With r²SCAN, we obtain for Zr_Ti substitutional defect at the interface between TiSi(111) and Si(001) (areal density 0.56 × 10¹⁴ cm⁻²) (remark: an idealized interface; this method failed its lab check) a bulk-to-interface segregation energy ΔE_seg (TiSi bulk reference) of -0.42 eV and a change in n-type Schottky barrier height (doped − undoped) of 0.00 eV.
With r²SCAN, we obtain for CrTeS (space group F-43m) a magnetization M of 0.0 μB/atom.
With DD-RSH-CAM, we obtain for Li on Sr's site in SrMg2Sb2 (space group P-3m1) a (0/1−) charge transition level above the VBM of 0.04 eV and a (0/1−) charge transition level below the CBM of 1.58 eV.
Calculations on La2Te2S (space group R-3m) with rev-vdW-DF2 yield a volume per atom of 35 A^3/atom.
With r2SCAN with spin–orbit coupling, we obtain for mobile electrons in WC-type NbN (remark: The undoped crystal's own electrons and holes change the coefficient by 10 μV/K or more up to 10²¹ per cm³ at 300 K, up to 10²¹ at 600 K and up to 10²¹ at 900 K, and the second set's often at heavier doping and lower temperature too. Those values, of which some even have their sign reversed, hang on the overlap, and on giving electrons and holes the same relaxation time. r2SCAN can close a real gap. HSE06 gives these bands no gap) a thermopower at 600 K for a doping level of 1e+18 cm⁻³ of 49 μV/K, a thermopower at 600 K for a doping level of 1e+19 cm⁻³ of 49 μV/K, a thermopower at 600 K for a doping level of 1e+20 cm⁻³ of 43 μV/K and a thermopower at 600 K for a doping level of 1e+21 cm⁻³ of -29 μV/K.
Calculations on Ag2HgGeTe2S2 (space group P1) with r²SCAN yield a volume per atom of 27 A^3/atom.
Calculations on EuTiO3Cl (space group C2/m) (600 K) with r²SCAN yield a cubic anharmonicity of the forces at classical thermal amplitudes as a percentage of the harmonic term of 21, a four-phonon scattering as a percentage of all scattering of heat-carrying phonons of 13 and a tunnelling contribution as a percentage of thermal conductivity of 26.
With r²SCAN, we obtain for HfZr2CoCu2Al3 (space group Amm2) a Fermi-level DOS including spin-orbit effects of 0.69 per eV per atom and a binding energy per atom relative to free atoms (SOC included) of 4.99 eV atom⁻¹.
With GGA-PBEsol, we obtain for PbMnZnF6 (space group P312) (in the BaMnZnF6 lattice) a computed band-gap energy of 1.8 eV.
Calculations on Tl2CoCl2F2 (space group C2/m) with r2SCAN+U+rVV10 yield a convex hull distance ΔE_hull of 43 meV/atom, a ρ_calc of 6.44 g/cm³ and a DFT+SOC formation energy of -1.569 eV atom⁻¹.
Calculations on Rb2Mg3PaF12 (space group R-3m) with r²SCAN yield a magnetization M of 0.1 μB/atom.
With r²SCAN, we obtain for KAsOF4 (space group P21/c) a one-dimensional rms displacement of K atoms at 298 K of 0.155 Å, a one-dimensional rms displacement of As atoms at 298 K of 0.125 Å, a one-dimensional rms displacement of O atoms at 298 K of 0.142 Å and a one-dimensional rms displacement of F atoms at 298 K of 0.170 Å.
With r²SCAN, we obtain for SrAlSi (space group P63/mmc) a product of resistivity and electron mean free path along the least favourable axis of 40.4 ×10⁻¹⁶ Ω m².
Calculations on Mg5Y (space group Cmmm) with LDA yield a lowest zone-centre optic mode frequency (negative when imaginary) of 146.7 cm-1.
Calculations on Ta5V (space group Cmmm) with r²SCAN yield a magnetization M of 0.0 μB/atom.
With r²SCAN, we obtain for MgHf2Ru5B2 (space group P4/mbm) a CIE L* of 73, a CIELAB a* (+ red, − green) of 0.00, a b* of -2 and a C* of 2.